Calculated properties

DFT (r2SCAN) run on Pa3PuO8 [No. 221] finished: unit cell volume (12 atoms) = 161.9 Å³, volume per atom = 13.49 Å³
RPBE run on GaAlNAs [No. 187] finished: volume of the unit cell = 70.41 Å³, number of formula units Z = 1
SevenNet-0 (machine-learned potential) run on BaMnO3 [No. 164] (remark: not the ground state) finished: cell volume = 335.3 Å³, number of atoms in the cell = 25
DFT (PBE) run on BaSiN2 [Cmce] finished: unit cell volume = 501.8 Å³, number of formula units Z = 8
DFT (PBE) run on Ti3VSi8 [No. 8] finished: unit cell volume (Z = 2) = 336.4 Å³
revPBE run on perovskite BaSnO3 finished: volume of the unit cell = 75.78 Å³, number of atoms in the cell = 5
DFT (r2SCAN) run on WRuAg2 [No. 40] finished: cell volume = 260.1 Å³, number of formula units Z = 4
PET-OMat-S (machine-learned potential) run on InGa3O6 [No. 8] finished: cell volume = 238.2 Å³, number of formula units Z = 2, volume per atom = 11.91 Å³
DFT (r2SCAN) run on YLiO2 [P63/mmc] finished: unit-cell volume (Z = 2) = 120.2 Å³, volume per atom = 15.03 Å³
PET-OMat-S (machine-learned potential) run on CuV4AlTe8 [P-42m] finished: unit-cell volume = 435.6 Å³, number of formula units Z = 1, volume per atom = 31.12 Å³
PET-OMAD-S (machine-learned potential) run on K4Cu2SbBi [No. 38] finished: conventional cell volume = 514.2 Å³, number of formula units Z = 2
DFT (PBEsol) run on Zr4Ti3Al5V4 [I4mm] finished: unit-cell volume (32 atoms) = 533.1 Å³
DFT (PBEsol) run on CaCo2As2 [No. 129] finished: cell volume = 153.5 Å³, number of formula units Z = 2, volume per atom = 15.35 Å³
DFT (PBEsol) run on MgZn5S3Te3 [No. 156] finished: volume of the conventional unit cell = 289.4 Å³, number of formula units Z = 1
PET-OMat-S (machine-learned potential) run on rutile HfO2 [No. 136] finished: unit cell volume = 76.17 Å³, number of formula units Z = 2
DFT (PBEsol) run on La3InN2 [No. 194] finished: unit cell volume = 270.1 Å³, number of formula units Z = 2, volume per atom = 22.51 Å³